formula & symmetry & method & result \\
\hline
Ca2Zn4Al3 & Cmce & r²SCAN & unscreened free-carrier plasma energy ħω_p 4.26 eV; smallest principal value of unscreened ħω_p 3.40 eV; lowest volume plasmon energy E_p 12.80 eV; localised surface plasmon Q factor (−ε_1/ε_2) for 633 nm light 0.71; solar energy absorption of an opaque layer 27 %; light transmittance τ_v of a 10 nm layer 22 % \\
LaRh2Sn & Pmmn & r²SCAN & unscreened free-carrier plasma energy ħω_p 3.42 eV; smallest principal value of unscreened ħω_p 1.38 eV; lowest volume plasmon energy E_p 11.68 eV; localised surface plasmon Q factor (−ε_1/ε_2) for 633 nm light 0.12; solar energy absorption of an opaque layer 42 %; light transmittance τ_v of a 10 nm layer 26 % \\
Zr5Sn3Se & P6_3/mcm & r²SCAN & unscreened free-carrier plasma energy ħω_p 2.33 eV; smallest principal value of unscreened ħω_p 1.98 eV; lowest volume plasmon energy E_p 16.86 eV; solar energy absorption of an opaque layer 49 %; light transmittance τ_v of a 10 nm layer 28 %; width of the energy range where the principal components of Re ε differ in sign 0.00 eV \\
SrLa2SnO & P4/mmm & r2SCAN+rVV10 & unscreened free-carrier plasma energy ħω_p 4.05 eV; smallest principal value of unscreened ħω_p 3.98 eV; solar energy absorption of an opaque layer 50 %; light transmittance τ_v of a 10 nm layer 34 %; width of the energy range where the principal components of Re ε differ in sign 0.00 eV \\
Ba2Au3Zn4In & P-4m2 & r²SCAN & unscreened free-carrier plasma energy ħω_p 4.10 eV; smallest principal value of unscreened ħω_p 2.88 eV; lowest volume plasmon energy E_p 9.19 eV; localised surface plasmon Q factor (−ε_1/ε_2) for 633 nm light 0.64; solar energy absorption of an opaque layer 33 %; light transmittance τ_v of a 10 nm layer 29 % \\
Y2Ni4Al5 & Fmmm & r²SCAN & unscreened free-carrier plasma energy ħω_p 3.27 eV; smallest principal value of unscreened ħω_p 2.92 eV; lowest volume plasmon energy E_p 15.45 eV; solar energy absorption of an opaque layer 44 %; light transmittance τ_v of a 10 nm layer 28 %; width of the energy range where the principal components of Re ε differ in sign 0.00 eV \\
CaYS2 & P4/mmm & r²SCAN & unscreened free-carrier plasma energy ħω_p 4.97 eV; smallest principal value of unscreened ħω_p 4.73 eV; lowest volume plasmon energy E_p 2.25 eV; photon-energy span of the clear window above the plasmon 1.76 eV; localised surface plasmon Q factor (−ε_1/ε_2) for 633 nm light 1.3; solar energy absorption of an opaque layer 43 % \\
Zr3PdPt2Ga2Al & Amm2 & r²SCAN & unscreened free-carrier plasma energy ħω_p 3.07 eV; smallest principal value of unscreened ħω_p 0.87 eV; lowest volume plasmon energy E_p 15.83 eV; solar energy absorption of an opaque layer 45 %; light transmittance τ_v of a 10 nm layer 16 %; width of the energy range where the principal components of Re ε differ in sign 0.39 eV \\
TiPd9In2 & P4/mmm & r²SCAN & unscreened free-carrier plasma energy ħω_p 3.55 eV; smallest principal value of unscreened ħω_p 2.65 eV; localised surface plasmon Q factor (−ε_1/ε_2) for 633 nm light 0.27; solar energy absorption of an opaque layer 36 %; light transmittance τ_v of a 10 nm layer 15 %; width of the energy range where the principal components of Re ε differ in sign 0.00 eV \\
La2YScSb4 & P2/m & r2SCAN+rVV10 & unscreened free-carrier plasma energy ħω_p 1.73 eV; smallest principal value of unscreened ħω_p 1.67 eV; lowest volume plasmon energy E_p 14.21 eV; solar energy absorption of an opaque layer 59 %; light transmittance τ_v of a 10 nm layer 35 %; width of the energy range where the principal components of Re ε differ in sign 0.00 eV \\
ScPdCuIn & F-43m & r²SCAN & unscreened free-carrier plasma energy ħω_p 5.13 eV; lowest volume plasmon energy E_p 12.63 eV; localised surface plasmon Q factor (−ε_1/ε_2) for 633 nm light 0.96; solar energy absorption of an opaque layer 41 %; light transmittance τ_v of a 10 nm layer 50 %; average interband ε₂ between 800 and 2500 nm 29 \\
Ba2SrLaS4 & P2/m & r2SCAN+rVV10 & unscreened free-carrier plasma energy ħω_p 3.14 eV; smallest principal value of unscreened ħω_p 2.96 eV; lowest volume plasmon energy E_p 1.39 eV; onset of interband transitions 0.69 eV; photon-energy span of the clear window above the plasmon 2.11 eV; solar energy absorption of an opaque layer 71 % \\
Sr2PdH6 & I4/mmm & r²SCAN & unscreened free-carrier plasma energy ħω_p 4.24 eV; smallest principal value of unscreened ħω_p 0.50 eV; lowest volume plasmon energy E_p 2.75 eV; onset of interband transitions 0.41 eV; photon-energy span of the clear window above the plasmon 0.75 eV; localised surface plasmon Q factor (−ε_1/ε_2) for 633 nm light 1.5 \\
Mg4Pd5Au & P4/mmm & r²SCAN & unscreened free-carrier plasma energy ħω_p 5.68 eV; smallest principal value of unscreened ħω_p 4.37 eV; localised surface plasmon Q factor (−ε_1/ε_2) for 633 nm light 0.77; solar energy absorption of an opaque layer 30 %; light transmittance τ_v of a 10 nm layer 36 %; width of the energy range where the principal components of Re ε differ in sign 0.00 eV \\
Sc2Mn3Ni & P63/mmc & r²SCAN & unscreened free-carrier plasma energy ħω_p 2.49 eV; lowest volume plasmon energy E_p 13.94 eV; localised surface plasmon Q factor (−ε_1/ε_2) for 633 nm light 0.11; solar energy absorption of an opaque layer 42 %; light transmittance τ_v of a 10 nm layer 24 %; average interband ε₂ between 800 and 2500 nm 38 \\
YPdAl & Pbcm & r²SCAN & unscreened free-carrier plasma energy ħω_p 3.37 eV; smallest principal value of unscreened ħω_p 3.09 eV; lowest volume plasmon energy E_p 13.94 eV; localised surface plasmon Q factor (−ε_1/ε_2) for 633 nm light 0.49; solar energy absorption of an opaque layer 39 %; light transmittance τ_v of a 10 nm layer 36 % \\
Mo4ZnGeC2 & P-6m2 & r²SCAN & unscreened free-carrier plasma energy ħω_p 4.49 eV; smallest principal value of unscreened ħω_p 1.79 eV; lowest volume plasmon energy E_p 22.46 eV; solar energy absorption of an opaque layer 42 %; light transmittance τ_v of a 10 nm layer 21 %; width of the energy range where the principal components of Re ε differ in sign 0.15 eV \\
Co4NiRhIr2 & P4/mmm & r²SCAN & unscreened free-carrier plasma energy ħω_p 5.88 eV; smallest principal value of unscreened ħω_p 5.35 eV; lowest volume plasmon energy E_p 21.82 eV; localised surface plasmon Q factor (−ε_1/ε_2) for 633 nm light 0.44; solar energy absorption of an opaque layer 29 %; light transmittance τ_v of a 10 nm layer 16 % \\
Ti5Sn3P & P6_3/mcm & r²SCAN & unscreened free-carrier plasma energy ħω_p 2.41 eV; smallest principal value of unscreened ħω_p 2.08 eV; lowest volume plasmon energy E_p 17.20 eV; localised surface plasmon Q factor (−ε_1/ε_2) for 633 nm light 0.04; solar energy absorption of an opaque layer 47 %; light transmittance τ_v of a 10 nm layer 30 % \\
Sr2Ag7In & P-4m2 & r²SCAN & unscreened free-carrier plasma energy ħω_p 4.76 eV; lowest volume plasmon energy E_p 7.70 eV; localised surface plasmon Q factor (−ε_1/ε_2) for 633 nm light 1.8; solar energy absorption of an opaque layer 23 %; light transmittance τ_v of a 10 nm layer 41 %; width of the energy range where the principal components of Re ε differ in sign 0.00 eV \\
Sc2Ni12Si7 & P-3 & r²SCAN & unscreened free-carrier plasma energy ħω_p 2.40 eV; smallest principal value of unscreened ħω_p 2.18 eV; lowest volume plasmon energy E_p 18.81 eV; solar energy absorption of an opaque layer 44 %; light transmittance τ_v of a 10 nm layer 27 %; width of the energy range where the principal components of Re ε differ in sign 0.00 eV \\
ScRhSi3 & Cmmm & r²SCAN & unscreened free-carrier plasma energy ħω_p 4.08 eV; smallest principal value of unscreened ħω_p 2.70 eV; lowest volume plasmon energy E_p 18.72 eV; solar energy absorption of an opaque layer 48 %; light transmittance τ_v of a 10 nm layer 28 %; width of the energy range where the principal components of Re ε differ in sign 0.00 eV \\
V6RhAu & Pm-3 & r²SCAN & unscreened free-carrier plasma energy ħω_p 2.53 eV; lowest volume plasmon energy E_p 11.51 eV; localised surface plasmon Q factor (−ε_1/ε_2) for 633 nm light 0.25; solar energy absorption of an opaque layer 33 %; light transmittance τ_v of a 10 nm layer 13 %; average interband ε₂ between 800 and 2500 nm 66 \\
LaRh5P2 & Immm & r²SCAN & unscreened free-carrier plasma energy ħω_p 3.64 eV; smallest principal value of unscreened ħω_p 3.17 eV; lowest volume plasmon energy E_p 16.05 eV; localised surface plasmon Q factor (−ε_1/ε_2) for 633 nm light 0.00; solar energy absorption of an opaque layer 42 %; light transmittance τ_v of a 10 nm layer 21 % \\
Zr2Co3Cu & P6_3/mmc & r²SCAN & unscreened free-carrier plasma energy ħω_p 2.97 eV; smallest principal value of unscreened ħω_p 2.35 eV; lowest volume plasmon energy E_p 16.44 eV; localised surface plasmon Q factor (−ε_1/ε_2) for 633 nm light 0.24; solar energy absorption of an opaque layer 37 %; light transmittance τ_v of a 10 nm layer 17 % \\
Mg5CuAg2 & Pbam & r²SCAN & unscreened free-carrier plasma energy ħω_p 6.76 eV; smallest principal value of unscreened ħω_p 6.24 eV; lowest volume plasmon energy E_p 9.67 eV; localised surface plasmon Q factor (−ε_1/ε_2) for 633 nm light 1.7; solar energy absorption of an opaque layer 18 %; light transmittance τ_v of a 10 nm layer 25 % \\
ZnIn & Pm-3m & r²SCAN & unscreened free-carrier plasma energy ħω_p 12.06 eV; lowest volume plasmon energy E_p 11.42 eV; localised surface plasmon Q factor (−ε_1/ε_2) for 633 nm light 9.0; solar energy absorption of an opaque layer 3 %; light transmittance τ_v of a 10 nm layer 16 %; average interband ε₂ between 800 and 2500 nm 44 \\
TaNi3Pd2 & Cmmm & r²SCAN & unscreened free-carrier plasma energy ħω_p 3.75 eV; smallest principal value of unscreened ħω_p 3.19 eV; localised surface plasmon Q factor (−ε_1/ε_2) for 633 nm light 0.14; solar energy absorption of an opaque layer 37 %; light transmittance τ_v of a 10 nm layer 14 %; width of the energy range where the principal components of Re ε differ in sign 0.00 eV \\
Y5MgRu4 & P4/mmm & r²SCAN & unscreened free-carrier plasma energy ħω_p 4.99 eV; lowest volume plasmon energy E_p 11.53 eV; localised surface plasmon Q factor (−ε_1/ε_2) for 633 nm light 0.28; solar energy absorption of an opaque layer 42 %; light transmittance τ_v of a 10 nm layer 37 %; width of the energy range where the principal components of Re ε differ in sign 0.00 eV \\
MoRh2 & Pnma & r²SCAN & unscreened free-carrier plasma energy ħω_p 4.04 eV; smallest principal value of unscreened ħω_p 3.68 eV; lowest volume plasmon energy E_p 10.46 eV; solar energy absorption of an opaque layer 32 %; light transmittance τ_v of a 10 nm layer 7 %; width of the energy range where the principal components of Re ε differ in sign 0.00 eV \\
Ni3B & Cmcm & r²SCAN & unscreened free-carrier plasma energy ħω_p 4.54 eV; smallest principal value of unscreened ħω_p 4.32 eV; localised surface plasmon Q factor (−ε_1/ε_2) for 633 nm light 0.60; solar energy absorption of an opaque layer 35 %; light transmittance τ_v of a 10 nm layer 33 %; average interband ε₂ between 800 and 2500 nm 49 \\
LaFeNi2 & R-3m & r²SCAN & unscreened free-carrier plasma energy ħω_p 2.33 eV; smallest principal value of unscreened ħω_p 1.42 eV; lowest volume plasmon energy E_p 8.71 eV; solar energy absorption of an opaque layer 41 %; light transmittance τ_v of a 10 nm layer 20 %; width of the energy range where the principal components of Re ε differ in sign 0.00 eV \\